Q: What does r2SCAN+U, quasi-harmonic to first order, at constant pressure, with the electrons' part, if any give for YMoO3 [Pnma]?
A: The isobaric heat capacity Cp at 300 K from r2SCAN with a Hubbard U correction is 100.0 J/(mol K).

Task: estimate the GGA-PBEsol result for Ti$_2$Ga [P6$_3$/mmc].
Answer: minimum optical phonon frequency ω$_{min}$ at the Γ point (imaginary modes negative) 102.9 cm^-1, average linear thermal expansion coefficient at 300 K 9.711 10⁻⁶/K, Gruneisen gamma at 300 K 1.497, heat capacity at 300 K under constant pressure 72.39 J/(mol K) and S at 298.15 K 89.04 J/(mol K)

Task: estimate the r²SCAN result for orthorhombic Ni$_4$B$_3$.
Answer: energy above the convex hull 0.0 meV per atom, atomization energy per atom 5.59 eV per atom, N(E$_F$) 0.39 per eV per atom, band value of the electronic specific heat coefficient 6.37 mJ/(mol K²) and density 7.72 g/cm^3
When it is measured, the density is 7.55 g/cm³ (o-Ni4B3, orthorhombic).

Q: What does r²SCAN give for Hf$_4$CoC$_2$ [Cmcm]?
A: The energy above the convex hull is 79 meV per atom, the atomization energy per atom is 7.19 eV per atom, the N(E$_F$) is 0.35 per eV per atom, the band value of the electronic specific heat coefficient is 5.74 mJ/(mol K²), the density is 12.59 g/cm^3 and the energy of formation including the spin-orbit interaction is -0.709 eV per atom.

Q: What does r²SCAN give for Ta$_2$IrB$_2$ [P4/mbm]?
A: The energy above the convex hull is 59 meV per atom, the atomization energy per atom is 7.85 eV per atom, the N(E$_F$) is 0.54 per eV per atom, the band value of the electronic specific heat coefficient is 6.35 mJ/(mol K²), the density is 16.03 g/cm^3 and the energy of formation including the spin-orbit interaction is -0.768 eV per atom.

Q: What does r²SCAN give for LaCuAuIn [F$\bar{4}$3m]?
A: The energy above the convex hull is 140 meV per atom, the atomization energy per atom is 3.92 eV per atom, the N(E$_F$) is 0.37 per eV per atom, the band value of the electronic specific heat coefficient is 3.52 mJ/(mol K²), the density is 9.77 g/cm^3 and the energy of formation including the spin-orbit interaction is -0.514 eV per atom.

Task: estimate the r²SCAN result for ScNiB$_4$ [I4/mmm].
Answer: energy above the convex hull 74 meV per atom, atomization energy per atom 6.11 eV per atom, N(E$_F$) 0.27 per eV per atom, band value of the electronic specific heat coefficient 3.78 mJ/(mol K²) and density 4.35 g/cm^3

Q: What does GGA-PBEsol give for Ag3Ge [Pm-3m]?
A: The minimum optical phonon frequency ω$_{min}$ at the Γ point (imaginary modes negative) is 87.21 cm^-1, the average linear thermal expansion coefficient at 300 K is 20.46 10⁻⁶/K, the Gruneisen gamma at 300 K is 2.750, the heat capacity at 300 K under constant pressure is 103.44 J/(mol K) and the S at 298.15 K is 180.32 J/(mol K).

Task: estimate the r2SCAN+rVV10 result for Nb2NiTe6 [C2/m].
Answer: energy above the convex hull 45 meV per atom, atomization energy per atom 4.13 eV per atom, N(E$_F$) 0.27 per eV per atom, band value of the electronic specific heat coefficient 5.67 mJ/(mol K²), density 6.92 g/cm^3 and energy of formation including the spin-orbit interaction -0.401 eV per atom

Task: estimate the r²SCAN result for Zr$_2$Ir$_3$Sn$_2$ [R3m].
Answer: energy above the convex hull 33 meV per atom, atomization energy per atom 6.36 eV per atom, N(E$_F$) 0.49 per eV per atom, band value of the electronic specific heat coefficient 8.19 mJ/(mol K²), density 12.44 g/cm^3 and energy of formation including the spin-orbit interaction -0.735 eV per atom

Task: estimate the r²SCAN result for YSc5Rh6 [Cmmm].
Answer: energy above the convex hull 21 meV per atom, atomization energy per atom 5.76 eV per atom, N(E$_F$) 0.30 per eV per atom, band value of the electronic specific heat coefficient 8.5 mJ/(mol K²) and density 7.53 g/cm^3

Q: What does PBEsol+DMFT give for V$_2$SiMoC$_4$ [P3m1]?
A: The Sommerfeld coefficient is 10.344 mJ/(mol K²).

Task: estimate the r2SCAN+rVV10 result for BaSbSe2F [P-1].
Answer: Cv (T = 50 K) 52.0 J/(mol K), Cv (T = 100 K) 89.5 J/(mol K), Cv (T = 200 K) 113.0 J/(mol K), Cv (T = 298 K) 119.0 J/(mol K), Cv (T = 600 K) 123.5 J/(mol K) and Cv (T = 1000 K) 124.0 J/(mol K)

Q: What does r²SCAN give for Rh$_3$Ga$_2$Al$_2$ [R$\bar{3}$m]?
A: The energy above the convex hull is 87 meV per atom, the atomization energy per atom is 5.00 eV per atom, the N(E$_F$) is 0.49 per eV per atom, the band value of the electronic specific heat coefficient is 8.12 mJ/(mol K²) and the density is 8.11 g/cm^3.

Task: estimate the r²SCAN result for V4GaSiC2 [P-6m2].
Answer: energy above the convex hull 22 meV per atom, atomization energy per atom 5.76 eV per atom, N(E$_F$) 0.41 per eV per atom, band value of the electronic specific heat coefficient 7.84 mJ/(mol K²) and density 5.89 g/cm^3

Q: What does r²SCAN give for Ca2Al3Si [R-3m]?
A: The energy above the convex hull is 33 meV per atom, the atomization energy per atom is 3.64 eV per atom, the N(E$_F$) is 0.38 per eV per atom, the band value of the electronic specific heat coefficient is 5.46 mJ/(mol K²) and the density is 2.60 g/cm^3.

Task: estimate the r²SCAN result for V$_4$Ga$_2$C [Fd$\bar{3}$m].
Answer: energy above the convex hull 93 meV per atom, atomization energy per atom 4.93 eV per atom, N(E$_F$) 0.36 per eV per atom, band value of the electronic specific heat coefficient 5.88 mJ/(mol K²) and density 6.82 g/cm^3

Task: estimate the r²SCAN result for TiNb6In2 [C2/m].
Answer: energy above the convex hull 67 meV per atom, atomization energy per atom 5.38 eV per atom, N(E$_F$) 0.78 per eV per atom, band value of the electronic specific heat coefficient 16.47 mJ/(mol K²) and density 8.24 g/cm^3

Task: estimate the GGA-PBEsol result for CuAl [Pmma].
Answer: average linear thermal expansion coefficient at 300 K 16.05 10⁻⁶/K, Gruneisen gamma at 300 K 2.094, heat capacity at 300 K under constant pressure 47.30 J/(mol K) and S at 298.15 K 58.20 J/(mol K)
Measurements on CuAl (body-centred orthorhombic) find a linear thermal expansion coefficient of 11.9 10⁻⁶/K. Measurements on CuAl (C2/m) find a heat capacity of 48.2 J/(mol K) (298 K).

Q: What does r²SCAN give for MgNiRh$_4$In$_2$ [P4/mmm]?
A: The energy above the convex hull is 52 meV per atom, the atomization energy per atom is 4.52 eV per atom, the N(E$_F$) is 0.30 per eV per atom, the band value of the electronic specific heat coefficient is 5.60 mJ/(mol K²) and the density is 9.99 g/cm^3.

Q: What does r²SCAN give for ScIrGa4 [Cmcm]?
A: The energy above the convex hull is 71 meV per atom, the atomization energy per atom is 4.31 eV per atom, the N(E$_F$) is 0.31 per eV per atom, the band value of the electronic specific heat coefficient is 4.32 mJ/(mol K²), the density is 8.40 g/cm^3 and the energy of formation including the spin-orbit interaction is -0.552 eV per atom.

Task: estimate the r²SCAN result for RbScO$_2$ [R$\bar{3}$m].
Answer: S$_{vib}$ at 50 K 6.4 J/(mol K), S$_{vib}$ at 100 K 24.0 J/(mol K), S$_{vib}$ at 200 K 62.0 J/(mol K), S$_{vib}$ at 298 K 92.8 J/(mol K), S$_{vib}$ at 600 K 156.0 J/(mol K) and S$_{vib}$ at 1000 K 205.6 J/(mol K)

Q: What does PBEsol+DMFT give for CoNi$_2$RuCu$_3$ [Imm2]?
A: The Sommerfeld coefficient is 87.78 mJ/(mol K²).

Task: estimate the r2SCAN+rVV10 result for Ho$_5$PdSb$_2$ [Pnma].
Answer: energy above the convex hull 0.0 meV per atom, N(E$_F$) 0.55 per eV per atom, band value of the electronic specific heat coefficient 10.32 mJ/(mol K²), density 9.33 g/cm^3, net magnetic moment excluding 4f moments 0.91 μB per formula unit and energy of formation including the spin-orbit interaction -0.979 eV per atom